DFT results

KFeH₄P₄O₁₄ [P-1] by r2SCAN+U+rVV10 -> mean field temperature 8.0 K, Curie Weiss temperature -8.0 K, magnon bandwidth 0.83 meV, fastest magnon speed 0.62 km/s
strontium yttrium iron oxide (Sr₂YFeO₅) [Cmc2₁] by r2SCAN -> mean field temperature 486 K, Curie Weiss temperature -488 K, magnon bandwidth 53 meV, fastest magnon speed 27 km/s
La2Co2In [Immm] by r2SCAN -> mean field temperature 914 K, Curie Weiss temperature 799 K, magnon bandwidth 1070 meV
cesium lead manganese bromide (CsPb₂MnBr₈) [P-1] by r2SCAN -> mean field temperature 296 K, Curie Weiss temperature 296 K, magnon bandwidth 77 meV
Zn₃V₄(PO₄)₆ [P-1] by r2SCAN+U -> mean field temperature 87 K, Curie Weiss temperature -41 K, magnon bandwidth 12 meV, fastest magnon speed 1.7 km/s, slowest magnon speed 0.88 km/s
Cu2Sc2Ge4O13 [P21/m] by r2SCAN+U -> mean field temperature 55 K, Curie Weiss temperature -53 K, magnon bandwidth 19 meV, fastest magnon speed 6.6 km/s
Rb₂CuV₂O₄(PO₄)₂ [P2₁/c] by r2SCAN+U -> mean field temperature 3.5 K, Curie Weiss temperature 3.5 K, magnon bandwidth 3.6 meV, spin wave stiffness 1.0 meV Å², exchange stiffness 0.00 pJ/m
GdSbO₄ [P2₁/c] by r2SCAN -> mean field temperature 4.1 K, Curie Weiss temperature -6.0 K, magnon bandwidth 0.35 meV, fastest magnon speed 0.039 km/s
vanadium iron boride (V₂FeB₂) [Immm] by r2SCAN -> mean field temperature 573 K, Curie Weiss temperature 573 K, magnon bandwidth 224 meV
calcium iron fluoride (CaFe₂F₁₀) [Pc] by r2SCAN+U -> mean field temperature 239 K, Curie Weiss temperature -220 K, magnon bandwidth 31 meV, fastest magnon speed 18 km/s
strontium iron titanium oxide (Sr₃Fe₂TiO₉) [P-3m1] by r2SCAN -> mean field temperature 703 K, Curie Weiss temperature 703 K, magnon bandwidth 202 meV
V2Ga [Cmcm] by r2SCAN (remark: The state that began with all its spins parallel has lost its moments, and lies 6.0 meV per spin above this order in r2SCAN, which is far less than parallel spins do in the model. So its spins don't follow the model, and none of these values can be relied on) -> mean field temperature 447 K, Curie Weiss temperature -681 K, magnon bandwidth 327 meV
intermetallic Hf₂CoGa [P2₁/m] by r2SCAN (remark: The state that began with all its spins parallel has lost its moments, and lies 20 meV per spin above this order in r2SCAN, which is far less than parallel spins do in the model. So its spins don't follow the model, and none of these values can be relied on) -> mean field temperature 162 K, magnon bandwidth 120 meV, fastest magnon speed 56 km/s
intermetallic Ti₅Mn₂Ga [I4/mmm] by r2SCAN -> mean field temperature 606 K
Cs2NaMoBr6 [Fm-3m] by r2SCAN+U+rVV10 -> mean field temperature 5.0 K, Curie Weiss temperature -15 K, magnon bandwidth 1.7 meV, fastest magnon speed 1.4 km/s
lanthanum rhodium iridium antimonide (La₂Rh₃IrSb₄) [P-4m2] by r2SCAN -> mean field temperature 212 K, Curie Weiss temperature 208 K
mercury titanium iodide (HgTiI₃) [P-6c2] by r2SCAN+U+rVV10 -> mean field temperature 434 K, Curie Weiss temperature -470 K, magnon bandwidth 215 meV, fastest magnon speed 110 km/s
barium manganese gallium fluoride (BaMnGaF₇) [C2/c] by r2SCAN+U -> mean field temperature 25 K, Curie Weiss temperature -25 K
intermetallic La₅MgZn₆ [Immm] by r2SCAN -> mean field temperature 38 K
BaMg2MnTe4 [Cmcm] by r2SCAN -> mean field temperature 190 K, Curie Weiss temperature -234 K, magnon bandwidth 22 meV
intermetallic Sc₆Co₂In [Immm] by r2SCAN -> mean field temperature 176 K, Curie Weiss temperature 169 K
wolframite-type MnMoO4 [P2/c] by r2SCAN+U -> mean field temperature 40 K, Curie Weiss temperature -8.2 K, magnon bandwidth 6.9 meV, fastest magnon speed 2.0 km/s, slowest magnon speed 0.15 km/s [experiment: MnMoO4 (C2/m): Curie-Weiss temperature -31 K (single crystal, Curie-Weiss fit above 30 K)]
sodium silver cobalt bromide (NaAgCoBr₄) [I-4] by r2SCAN+U+rVV10 -> mean field temperature 1.4 K, Curie Weiss temperature 1.4 K, magnon bandwidth 0.95 meV
Sr₂Cu(HSeO₃)₂(SeO₃)₂ [P-1] by r2SCAN+U -> mean field temperature 46 K, Curie Weiss temperature -46 K, magnon bandwidth 24 meV, fastest magnon speed 19 km/s